DFT results

We ran SOGGA11 on Sr2Au6Sn (C2/m) (remark: doubtful: it relaxed to a cell whose proportions differ from the given one's by over 8%) and found that its unit cell volume (Z = 2) is 422.9 Å³. We ran r²SCAN+U on copper manganese fluoride (CuMnF₆) (P1̄) and found that its volume of the unit cell is 92.24 Å³ and its number of atoms in the cell is 8. We ran vdW-DF3-opt1 on intermetallic Sc₂AgGa₃ (Pmm2) and found that its unit-cell volume (Z = 1) is 105.4 Å³. We ran PBE0 on LiBF₄ (P1) and found that its volume of the unit cell is 168.6 Å³ and its number of atoms in the cell is 12. When gold indium antimonide (Au₃In₃Sb) (R3̄) is calculated with r²SCAN, the unit cell volume (hexagonal axes) is 1033 Å³, the number of atoms in the cell is 42 and the volume per atom is 24.59 Å³. We ran MACE-MPA-0 (machine-learned potential) on bismuth indium gallium oxide (Bi₂InGaO₆) (P3̄m1) and found that its unit-cell volume (10 atoms) is 152.9 Å³. When intermetallic TiIrPdCu (F4̄3m) is calculated with SevenNet-l3i5 (machine-learned potential), the volume of the conventional unit cell is 227.1 Å³ and the number of formula units Z is 4. We ran r²SCAN+rVV10 on yttrium iron silicide (YFeSi₂) (C2/m) and found that its cell volume V (8 atoms) is 128.8 Å³.